{"compound": "PmBr2F", "space_group": "R3m", "method": "r²SCAN+rVV10 shifted to the HSE06 gap", "refractive index at 589 nm (across c)": 1.94, "refractive index at 589 nm (along c)": 1.93}
{"compound": "HfTiNi2Sn2", "space_group": "No. 6", "method": "r²SCAN shifted to the HSE06 gap", "refractive index at 589 nm (at 46° from c)": 4.45, "refractive index at 589 nm (at 27° from a)": 4.53, "refractive index at 589 nm (along b)": 4.54}